Q: What does r2SCAN give for monoclinic Co$_2$Ir in C2/m, #12?
A: The stiffness coefficient c$_{46}$ is 0.5 GPa.